Computed values

According to r2SCAN, Al₂Cr₃HfC₂ (P3m1, No. 156) has a cell volume of 97.70 Å³, a number of atoms in the cell of 8 and a volume per atom of 12.21 Å³. At the SevenNet-l3i5 (machine-learned potential) level, Zr₄Pb₃SrSe₁₂ (Pm, No. 6) shows a cell volume of 549.2 Å³ and a number of atoms in the cell of 20. According to HSE06, LuCuS2 (P3m1) has a cell volume (4 atoms) of 79.68 Å³. At the MACE-MPA-0 (machine-learned potential) level, KNaNb2O6 (Pm) (remark: doubtful) shows a cell volume of 134.8 Å³ and a number of atoms in the cell of 10. At the PBE level, rock-salt titanium(IV) carbide shows a cell volume of 81.34 Å³ and a number of formula units Z of 4. At the PET-MAD-S 1.6+D3(BJ) (machine-learned potential) level, Ga₃PAsSb (Cm, No. 8) shows a cell volume of 280.1 Å³ and a number of formula units Z of 2. According to BEEF-vdW, CaMgNb2B8 (Immm) has a cell volume of 240.6 Å³, a number of formula units Z of 2 and a volume per atom of 10.03 Å³. At the r²SCAN+rVV10 level, Rb3Pa2S5Cl2 (I4/mmm) shows a cell volume of 754.6 Å³ and a number of formula units Z of 2. According to r²SCAN+rVV10, EuHgSn (P63mc) has a cell volume (Z = 2) of 161.8 Å³. At the PBEsol level, NiPdMnFe (Pmmm, No. 47) shows a cell volume (Z = 1) of 49.68 Å³ and a volume per atom of 12.42 Å³. At the LDA level, sodium metagermanate (Na₂GeO₃) (Cmc2₁, No. 36) shows a cell volume of 315.3 Å³, a number of formula units Z of 4 and a volume per atom of 13.14 Å³. At the PBEsol level, Fe₄HfSc (F-43m, No. 216) shows a cell volume of 322.4 Å³ and a number of formula units Z of 4. At the r2SCAN level, Li3PdAu4 (P4/mmm) shows a cell volume of 121.7 Å³ and a number of formula units Z of 1. At the r²SCAN+D3(BJ)-ATM level, NbLi₂O₃ (C2/m, No. 12) shows a cell volume (Z = 4) of 226.1 Å³. At the PBEsol level, Cu₇InO₄ (C2/m, No. 12) shows a cell volume (Z = 2) of 334.6 Å³ and a volume per atom of 13.94 Å³. According to r2SCAN, InFe2Co9N3 (P-3m1) has a cell volume of 159.0 Å³, a number of formula units Z of 1 and a volume per atom of 10.60 Å³. At the r2SCAN level, NiNbO3 (R-3c) shows a cell volume (hexagonal axes) of 332.9 Å³ and a number of formula units Z of 6. According to PET-OMat-S (machine-learned potential), CdAg2ZrS4 (I-4) has a cell volume (16 atoms) of 402.1 Å³. At the r2SCAN level, TaMgSr₂O₅F (Cm, No. 8) shows a cell volume (Z = 2) of 257.0 Å³ and a volume per atom of 12.85 Å³. At the r²SCAN+SOC level, PtNb₂ (P4/nmm, No. 129) shows a cell volume of 103.2 Å³ and a number of formula units Z of 2. According to SevenNet-0 (machine-learned potential), Ba₂SiF₈ (C2/m, No. 12) has a cell volume (Z = 2) of 383.6 Å³. At the r2SCAN level, TiW3Cu (P4/nmm) shows a cell volume (Z = 2) of 151.0 Å³. According to PET-OMat-S (machine-learned potential), Co₄Ge (I4/m, No. 87) has a cell volume of 112.3 Å³ and a number of atoms in the cell of 10. At the PBEsol level, Ti₄SiGeW₂C₈ (Cm, No. 8) shows a cell volume of 395.8 Å³ and a number of formula units Z of 2. At the r²SCAN+rVV10 level, ThLi₂KP₂ (P-3m1, No. 164) shows a cell volume of 322.6 Å³ and a number of formula units Z of 2. According to r²SCAN+SOC, Cu₂AgZn₃ (P4/mmm, No. 123) has a cell volume of 80.87 Å³ and a number of atoms in the cell of 6. According to MACE-MPA-0 (machine-learned potential), BaSrGe2S6 (P-6m2) has a cell volume of 237.0 Å³, a number of formula units Z of 1 and a volume per atom of 23.70 Å³. According to LDA, CsRbSe (P4/nmm) has a cell volume (6 atoms) of 230.5 Å³. According to r²SCAN+rVV10, RbCdNO₃Cl₂ (P6₃/mmc, No. 194) has a cell volume of 343.8 Å³ and a number of formula units Z of 2. At the PBEsol level, Bi₂NiRuTi₂ (I-42d, No. 122) shows a cell volume (24 atoms) of 455.2 Å³. At the EAM (force field) level, Au₃Pt (R-3m, No. 166) shows a cell volume (hexagonal axes, 12 atoms) of 211.3 Å³. According to PBEsol, In₃AgIrTi₃ (P-6, No. 174) has a cell volume of 144.2 Å³ and a number of formula units Z of 1.